Computed values

Ni (100) on Ca4Sb2O (001) was studied in r²SCAN+rVV10 (remark: this method failed a lab check: work of separation), where its work of separation equals 1.85 J/m².
Within r2SCAN, Ba2MgGa3Al4 (space group P-4m2, tetragonal) is found to have a nearest neighbours (Ga–Al) of 2.65 Å, a nearest neighbours (Mg–Al) of 2.76 Å and a nearest neighbours (Ba–Ga) of 3.47 Å.
La2NpPuN6 (space group P21/c, monoclinic) was studied in r²SCAN shifted to the HSE06 gap, where its theoretical onset above band gap equals 0.14 eV, its onset of direct absorption at 10 per μm equals 2.60 eV, its direct absorption at 589 nm equals 0.27 per μm and its efficiency of an ideal solar cell 0.5 μm thick by direct absorption equals 18.0 %.
Within PBEsol, Ti4Cr (space group I4/m) is found to have a lowest optical phonon at the zone centre (negative if imaginary) of 63.15 cm⁻¹.
Within revPBE, C15 ZrCo2 is found to have a lattice constant a of 6.954 Å. Experimentally, it has a = 6.901 Å (MgCu2 (C15) type).
Within r2SCAN, MgTi5S10 (space group P-1) is found to have a states at the Fermi level per eV per atom of its element (Ti 3d) of 1.19 and a states at the Fermi level per eV per atom of its element (S 3p) of 0.11.
Within r2SCAN, YSc3Ru2 (space group P4/mmm, tetragonal) is found to have a mean Bader basin volume (Y) of 32.6 Å³, a mean Bader basin volume (Sc) of 12.3 Å³ and a mean Bader basin volume (Ru) of 26.8 Å³.
Sr12Ag4Te15 (space group C2/m, monoclinic) was studied in r2SCAN, where its magnetic moment equals 0.0 μB per atom.
Within MS-B86bl, InAl4SbAs4 (space group Imm2, orthorhombic) is found to have a volume of 26 Å³ per atom.
Within r2SCAN, Ni6Zn2B (space group Fm-3m) is found to have a colour CIELAB (L*) of 82, a colour CIELAB (a*) of 0.00, a colour CIELAB (b*) of 11 and a colour CIELAB (C*) of 11.
Within PBEsol, MgCdSnS3 (space group P3m1, trigonal) (-0.5% (11-20) biaxial strain) is found to have a lowest optical phonon at the zone centre (negative if imaginary) of 67.62 cm⁻¹.
Within r²SCAN+U, PrVO3 (space group P21/c, monoclinic) is found to have a distance to the next valence band of its spin of 0.00 eV.
Within r²SCAN+rVV10, K2CeU2Se6 (space group C2/m, monoclinic) is found to have a magnetisation of 0.19 T.
Within r²SCAN+rVV10 with HSE06 band edges, a substitutional selenium impurity at the iodine site in scandium(III) iodide (space group R-3, rhombohedral) is found to have an emission width at 300 K (electron capture at charge 0) of 0.40 eV.
Y4Se5S (space group C2/m, monoclinic) was studied in r²SCAN+rVV10, where its energy above hull equals 93 meV/atom, its cohesive energy equals 5.54 eV/atom and its density equals 4.68 g/cm³.
Within r2SCAN, TiCrSb (space group Pnma, orthorhombic) is found to have a field gradient Vzz (Ti) of -2.37 ×10²¹ V/m², a field gradient's asymmetry (Ti) of 0.58, a quadrupole coupling size (Ti) of 14.2 MHz, a highest NQR line (Ti) of 2.93 MHz, a field gradient Vzz (Cr) of 2.00 ×10²¹ V/m² and a field gradient's asymmetry (Cr) of 0.34.
Within HSE06, CaPtAuRhO6 (space group P2/m, monoclinic) is found to have a theoretical least direct gap of 1.19 eV.
A neutral aluminum-site vacancy in GaAlAs2 (space group Cm, monoclinic) (40-atom host supercell, chemical potentials taken from the elemental phases) was studied in HSE06 (remark: doubtful: it includes the strain energy of another functional's geometry), where its formation energy equals 1.9 eV.
N on Te's site in ScInTe3 (space group Cmc21) (site 4a at 0 0.4 0.69) was studied in r²SCAN+rVV10 with HSE06 band edges, where its transition level above valence band (0/-1) equals 0.03 eV and its transition level below conduction band (0/-1) equals 1.13 eV.
Within rev-vdW-DF2, Y2Te3 (space group P2/m) is found to have a density of 5.45 g/cm³, an energy above competing phases of 71 meV/atom and a states at Fermi level of 0.20 per eV per atom.
Within r²SCAN+rVV10, Rb2ZnI4 (space group P21/m) is found to have a mean Bader basin volume (Rb) of 30.4 Å³, a mean Bader basin volume (Zn) of 15.2 Å³ and a mean Bader basin volume (I) of 54.3 Å³.
Within r²SCAN+D3(BJ), RbPt2Se3 (space group R-3m) is found to have a lowest optical phonon at the zone centre (negative if imaginary) of 44.39 cm⁻¹.
Within r²SCAN shifted to the HSE06 gap, LiYO2 (space group Pnma, orthorhombic) is found to have an onset of direct absorption at 1 per μm of 6.55 eV, a theoretical onset above band gap of 0.20 eV, an onset of direct absorption at 10 per μm of 6.90 eV, a direct absorption at 589 nm of 0.00 per μm and an efficiency of an ideal solar cell 0.5 μm thick by direct absorption of 0.0 %.
rock-salt CaO (space group Fm-3m) (+1% biaxial strain in the (110) plane) was studied in BLYP+D3, where its lowest optical phonon at the zone centre (negative if imaginary) equals 266.4 cm⁻¹.
RbOs2O6 β-pyrochlore was studied in HSE06+D3, where its formation energy equals -1.1 eV per atom.
SrY2S4 (space group Cmcm, orthorhombic) was studied in HSE06, where its theoretical least direct gap equals 2.57 eV and its theoretical band gap with spin-orbit coupling equals 2.23 eV. Measurements on SrY2S4 (orthorhombic, Pnma) find a band gap of 3.1 eV.
Within r2SCAN, Ba3Rh(CN)3 (space group P63/m, hexagonal) is found to have a field gradient Vzz (C) of -5.33 ×10²¹ V/m², a field gradient's asymmetry (C) of 0.16, a field gradient Vzz (N) of -4.10 ×10²¹ V/m², a field gradient's asymmetry (N) of 0.72, a quadrupole coupling size (N) of 2.03 MHz and a highest NQR line (N) of 1.89 MHz.
Within r2SCAN, LiCu3MnTe4 (space group P-43m) is found to have a magnetic moment of 0.3 μB per atom.
Within r²SCAN+rVV10, Bi2In3S7 (space group Cmc21, orthorhombic) (300 K) (remark: metallic, and in good metals electrons carry most of the heat; the lattice part leaves out scattering by electrons, so may be too high) is found to have a lattice thermal conductivity of 0.79 W/(m K), an isotopically pure lattice thermal conductivity of 0.79 W/(m K), a lattice thermal conductivity in 100 nm grains of 0.70 W/(m K), a lattice thermal diffusivity of 0.50 mm²/s, an isochoric heat capacity of 1.60 MJ/(m³ K) and a heat capacity weighted anharmonic linewidth percent of frequency of 6.8.
Hf2B3 (space group Cmcm, orthorhombic) was studied in r2SCAN, where its elastic constant (C44) equals 236 GPa, its elastic constant (C55) equals 234 GPa and its elastic constant (C66) equals 229 GPa.
Within r²SCAN+U, RaMn2O4 (space group P21/m) is found to have a sizes of spin moments (with spin-orbit coupling, Mn) of 3.30 μB.
Within r2SCAN, Zr6O (space group P-31m, trigonal) is found to have an interband ε2 (0.5 eV) of 51, an interband ε2 (0.75 eV) of 47, an interband ε2 (1 eV) of 37, an interband ε2 (1.25 eV) of 34, an interband ε2 (1.5 eV) of 34 and an interband ε2 (2 eV) of 26.